Computed values

monoclinic Cl12Ge5Mn (C2/m, No. 12) was studied in r²SCAN+U+rVV10, where its other spins edge below the valence band top equals 0.04 eV and its other spins edge above the conduction band bottom equals 0.00 eV.
Within r2SCAN meta-GGA, cubic Co6SbSc12 (Im-3, No. 204) is found to have a bulk modulus of 78 GPa.